First-principles data

compound  symmetry  method  maximum zone-center phonon frequency with LO-TO splitting [cm⁻¹]
orthorhombic MoScO4  No. 60  r²SCAN, with HSE06's ε∞  807